Simulation summary

NaPuH$_2$Br$_8$ (P$\bar{1}$) by r2SCAN+rVV10 → VB1–VB2 splitting in the spin channel of the VBM 0.00 eV